compound & symmetry & system & functional & remark & result \\
\hline
cobalt diphosphide & No. 14 & silicon substitutional on phosphorus, at (0.34, 0.63, 0.13), Wyckoff 4e, for the growth condition that minimizes the defect's E_f & r2SCAN with HSE06 band edges & - & formation energy ΔE_f with the Fermi level at the center of the bandgap 0.91 eV \\
zirconium tungstate & No. 164 & ultrathin sheet, 1 monolayer & SevenNet-l3i5+D3(BJ) (machine-learned potential) & - & energy of cleavage 0.51 J/m2 \\
Fe3VZr2 & No. 166 & - & r2SCAN+rVV10 & doubtful & formation energy from the elements -0.16 eV/atom \\
Pt3TeS2Se3 & Cm & neutral S vacancy (site 2 of 2), 27-atom cell & rVV10 & - & density of states N(E) averaged over approximately E_F ± 0.4 eV 0.331 states/eV per atom \\
RuIr2Co2 & - & (0001) film, about 10 Å thick (on the ordered crystal's own axes), with Cu for the outermost Ir & PBEsol+SOC & - & density of states N(E) averaged over approximately E_F ± 0.2 eV 1.091 states/eV per atom; largest single-site spin moment (m_max) 1.134 μB; maximum magnitude of the site-projected orbital moment 0.072 μB \\
Pt2Pd2Ni & No. 139 & - & DFT-r2SCAN & - & CIELAB lightness L* 87; colour parameter a* 1; color parameter b* 4; C* value in CIELAB color space 4 \\
ZnCuCa3 & No. 12 & - & DFT-r2SCAN & - & mean Ca Bader volume 18.3 Å³; mean Cu Bader volume 40.3 Å³; mean Zn Bader volume 44.0 Å³ \\
Rb6Br5F & No. 12 & - & r2SCAN+rVV10 & - & E_above_hull 43 meV/atom; atomisation energy per atom 3.20 eV/atom; density 3.52 g cm⁻³ \\